{"formula": "crystalline W3TiN4–a-Al2O3 interface", "xc": "r²SCAN with HSE06 band edges", "remark": "a learned potential made the glass; doubtful", "p-type Schottky barrier height [eV]": 3.038}
{"formula": "largely disordered CdZn–a-HfO2 interface, with 7 interfacial O atoms per nm²", "xc": "r²SCAN with HSE06 band edges", "remark": "a learned potential made the glass; doubtful", "p-type Schottky barrier height [eV]": 3.098}
{"formula": "NbTi–a-HfSiO4 interface", "xc": "r²SCAN with HSE06 band edges", "remark": "a learned potential made the glass; doubtful", "p-type Schottky barrier height [eV]": 4.76}
{"formula": "1L BiOBr/Pt3Sn(111) interface", "xc": "r²SCAN+rVV10 with HSE06 band edges", "remark": "this method failed a lab check: a barrier's change between two contacts, against spectra", "p-type Schottky barrier height [eV]": 3.009}
{"formula": "Re3W–a-SiO2 interface", "xc": "r²SCAN with HSE06 band edges", "remark": "a learned potential made the glass; doubtful", "p-type Schottky barrier height [eV]": 5.065}
{"formula": "1L WSe2–a-Si0.7B0.3O1.85 interface", "xc": "r²SCAN with hybrid band edges", "remark": "a learned potential made the glass; this method failed its lab check", "valence band offset (barrier for holes from the semiconductor into the insulator) [eV]": 6.232}
{"formula": "largely disordered BaLu on amorphous Al2O3 with 7 O/nm² between them", "xc": "r²SCAN with HSE06 band edges", "remark": "a learned potential made the glass; doubtful", "p-type Schottky barrier height [eV]": 5.292}
{"formula": "Tl3Ti on amorphous HfO2", "xc": "r²SCAN with HSE06 band edges", "remark": "a learned potential made the glass; doubtful", "p-type Schottky barrier height [eV]": 4.18}
{"formula": "La3Si on amorphous ZrO2", "xc": "r²SCAN with HSE06 band edges", "remark": "a learned potential made the glass; doubtful", "p-type Schottky barrier height [eV]": 4.353}
{"formula": "crystalline Be–a-ZrO2 interface, with 2 interfacial O atoms per nm²", "xc": "r²SCAN with HSE06 band edges", "remark": "a learned potential made the glass; doubtful", "p-type Schottky barrier height [eV]": 3.94}
{"formula": "1L BiOCl/IrO2(110) interface", "xc": "r²SCAN+rVV10 with HSE06 band edges", "remark": "the sheet didn't stay whole; this method failed a lab check: a barrier's change between two contacts, against spectra", "p-type Schottky barrier height [eV]": 3.23}
{"formula": "Tc3Zr–a-HfSiO4 interface", "xc": "r²SCAN with HSE06 band edges", "remark": "a learned potential made the glass; doubtful", "p-type Schottky barrier height [eV]": 4.544}
{"formula": "crystalline Al3Tc–a-Al2O3 interface, with 7 interfacial O atoms per nm²", "xc": "r²SCAN with HSE06 band edges", "remark": "a learned potential made the glass; doubtful", "p-type Schottky barrier height [eV]": 4.685}
{"formula": "cubic ZrIr3(100) on top of cubic PbS(100)", "xc": "r²SCAN+rVV10 with HSE06 band edges", "remark": "this method failed a lab check: a barrier's change between two metals on one substrate", "p-type Schottky barrier height [eV]": 0.21}
{"formula": "4H-SiC–a-Ge0.9Ga0.1O1.95 interface", "xc": "r²SCAN with hybrid band edges", "remark": "a learned potential made the glass", "valence band offset (barrier for holes from the semiconductor into the insulator) [eV]": 3.612}
{"formula": "LaIr5/4H-SiC(000-1) metal-semiconductor junction", "xc": "r²SCAN with HSE06 band edges", "remark": "this method failed its lab check", "p-type Schottky barrier height [eV]": 2.01}